With r2SCAN, we obtain for the Cu/Pb interface an interface energy of 0.447 J/m^2 and a W_sep of 1.421 J/m^2.

With r2SCAN, we obtain for a film of Ag3In on ZnO(0001) an interfacial energy γ of 0.85 J/m^2.

Calculations on IrGa on CdTe(001) with r2SCAN yield an interfacial energy γ of 0.60 J/m^2.

Calculations on a film of V2C on c-BN(110) with r2SCAN yield an interfacial energy γ of 4.09 J/m^2.

With r2SCAN, we obtain for a film of Pt on GaP(110) an interfacial energy γ of -0.852 J/m^2.

With r2SCAN, we obtain for a film of Ag on BAs(110) an interfacial energy γ of 1.44 J/m^2.

With r2SCAN, we obtain for a film of LaGe on c-BN(001) an interfacial energy γ of 2.68 J/m^2.

With r2SCAN, we obtain for a film of PtAl2 on GaN(000-1) an interfacial energy γ of 0.47 J/m^2.

With r2SCAN, we obtain for ErAs on AlN(000-1) an interfacial energy γ of 1.67 J/m^2.

With r2SCAN, we obtain for a film of NbB on SiGe(110) an interfacial energy γ of 1.39 J/m^2.

Calculations on a film of RhGa on GaN(000-1) with r2SCAN yield an interfacial energy γ of 1.96 J/m^2.

Calculations on a film of MoP on AlN(10-10) with r2SCAN yield an interfacial energy γ of 2.72 J/m^2.